DFT results

## TlBa2PbO6 (C2/m)
r²SCAN+rVV10 results
a-axis plasma frequency: 2.65 eV
plasma frequency along the b axis: 2.90 eV
c-axis plasma frequency: 2.62 eV
highest Drude plasma frequency along any direction: 2.90 eV

## Mn2Ga2Sn, (0001)-oriented film, ca. 15 Å thick, in the ordered crystal's own setting
rev-vdW-DF2 results
electronic density of states near the Fermi level (within about 0.2 eV): 0.704 states/eV per atom
spin polarization ratio near the Fermi energy: -31.69 %
max. atomic spin moment ms: 2.564 μ_B

## P4/nmm BaHfN2(001)/F-43m ZnSe(100) heterojunction
r²SCAN+rVV10 with HSE06 band edges results
valence band offset Ev(BaHfN2) − Ev(ZnSe): 0.680 eV
conduction band offset Ec(BaHfN2) − Ec(ZnSe): 0.481 eV

## ZrNi4Sn (F-43m)
DFT (r2SCAN) results
interband ε2 at 0.5 eV: 59
interband ε2 at 0.75 eV: 43
interband ε2 at 1 eV: 37
interband ε2 at 1.25 eV: 59
interband ε2 at 1.5 eV: 39
interband ε2 at 2 eV: 27

## cubic InN, Cr_In defect, 1-in-16 replacement
LDA+U results
remark: doubtful: the moment doesn't fit the electron count, so bands are partly filled on this k-mesh
total magnetic moment per cell: 2.037 μ_B
max. atomic spin moment ms: 1.886 μ_B

## Li4Sr3Si2N6 (C2/m), p-type transport
HSE06 with spin–orbit coupling results
maximum power factor divided by relaxation time at room temperature: 12 ×10¹⁰ W/(m K² s)
maximum power factor divided by relaxation time at 600 K: 25 ×10¹⁰ W/(m K² s)
maximum power factor divided by relaxation time at 900 K: 36 ×10¹⁰ W/(m K² s)

## P4/mmm SrNb4O6(001) on F-43m CdS(100)
r²SCAN+rVV10 results
remark: this method failed a lab check: work of separation
interfacial work of separation: 1.04 J/m^2

## Ba2MgSi2O7 (P-42_1m), N_O defect, Wyckoff 2c, x = 0, y = 0.5, z = 0.86, in the chemical potential limit that most favors the defect
r²SCAN with HSE06 band edges results
formation energy (charge +1, Fermi level at VBM): 1.02 eV
formation energy (charge 0, Fermi level at VBM): 2.12 eV
formation energy (charge -1, Fermi level at VBM): 4.75 eV

## CeSiO4 (I41/amd)
r²SCAN with HSE06 band edges results
remark: only lower bounds
p-type pinning level above the valence band edge: 1.40 eV
n-type Fermi-level limit below the conduction band edge: -1.03 eV

## MnFe2Al (I4/mmm), Zn_Al defect, 1-in-8 replacement
optPBE-vdW results
remark: doubtful
total magnetic moment per cell: 0.332 μ_B
max. atomic spin moment ms: 2.128 μ_B

## Bi2TeO6 (P21/c)
r²SCAN with spin–orbit coupling results
hole-band spin splitting: 0.00 meV
valence-band spin-splitting coefficient α: 0.00 eV Å
CB spin splitting: 0.00 meV
spin-splitting parameter α of the conduction band: 0.00 eV Å

## LiTl3Mn2Cl8 (P-3m1)
r²SCAN+U+rVV10 results
E above hull: 79 meV/atom
crystal density: 4.43 g/cm³
energy of formation including the spin-orbit interaction: -1.398 eV atom⁻¹

## NiBr2 (R-3m), temperature: 600 K
r²SCAN+U+rVV10 results
lattice thermal conductivity κL in the a direction: 4.6 W/m·K
lattice thermal conductivity κl in the b direction: 4.6 W/m·K
lattice part of the thermal conductivity along c: 0.49 W/m·K

## CaMgSb (I4/mmm)
r²SCAN+rVV10 results
remark: metallic, and in good metals electrons carry most of the heat
Pugh ratio (K/G): 1.42
longitudinal acoustic velocity: 4.87 km/s
sound velocity vT (shear mode): 2.93 km/s
average elastic wave velocity vm: 3.24 km/s
Debye temperature: 324 K
minimal lattice thermal conductivity (k_min): 0.67 W/m·K

## Cu2V2O7 (C2)
r²SCAN+U+rVV10 results
crystal density: 3.92 g/cm³
E_compound − E_competing phases: 19 meV/atom
measured: Cu2V2O7 (β (ziesite), C2/c): density 3.869 g/cm³ (calculated from X-ray cell)

## Cu3NbTe3S (R3m)
DFT (r2SCAN) results
remark: signs depend on the cell's orientation
second harmonic generation (SHG) coefficient d22: 40.4 pm/V
second harmonic generation (SHG) coefficient d33: -11.9 pm/V
second harmonic generation (SHG) coefficient d31: 6.92 pm/V

## ReRu4Co3 (Cmm2), at 1.5 GPa
PBEsol+DMFT results
highest long-lived on-site d-electron moment in the paramagnetic (PM) phase: 0.361 μ_B
largest instantaneous d-shell moment m_inst: 1.554 μ_B
m*/m_band: 1.412

## Y4Rh2Ga (R-3m)
DFT (r2SCAN) results
number of electrons in occupied 4d states per Y atom: 2.0
mean energy of the filled yttrium 4d states measured from the Fermi level: -1.97 eV
number of electrons in occupied 4d states per Rh atom: 8.4
mean energy of the filled rhodium 4d states measured from the Fermi level: -2.43 eV
number of electrons in occupied 4s states per Ga atom: 1.2
mean energy of the filled gallium 4s states measured from the Fermi level: -6.32 eV

## C12H16N2O (P-1)
r²SCAN+rVV10 results
electron effective mass: 10.00 m₀

## SnBr4 (P2_1/c)
r²SCAN+rVV10 results
C11: 14.8 GPa
C12: 5.1 GPa
C13: 4.9 GPa
C22: 15.1 GPa
C23: 4.9 GPa
C33: 15.2 GPa

## In2Ga2S3Se (Cm)
r²SCAN+D3(BJ) results
lattice constant a: 16.27 angstrom
unit cell dimension b: 3.758 angstrom
c-axis length: 6.529 angstrom
crystal density: 4.566 g/cm³
⟨dNN⟩: 2.386 angstrom
∠(a, c) of the conventional cell: 97.56 degrees

## Ag2Au7Al2 (Imm2)
DFT (r2SCAN) results
mean ε2 over 800–2500 nm (interband only, no Drude term): 55

## SrMg3SiN4 (I4_1/a), using the r²SCAN-relaxed structure
HSE06 with spin-orbit coupling results
computed min. direct gap: 4.11 eV

## LaBiRuAlO6 (R3), under an applied pressure of 12 GPa
BEEF-vdW results
average volume per atom: 11.3 A^3/atom